Computed values

- TaTiPt<sub>10</sub> [Pmmm]: r2SCAN unit cell volume 184.8 Å³, number of atoms in the cell 12
- CuAuZnSiSe₄ [I4̄, tetragonal]: PET-MAD-S 1.6 (machine-learned potential) volume of the conventional unit cell (16 atoms) 358.6 Å³